compound; space group; functional; energy relative to the most stable decomposition products [meV atom⁻¹]
orthorhombic CaCu2O3; Cmmm, orthorhombic; r2SCAN+U; 40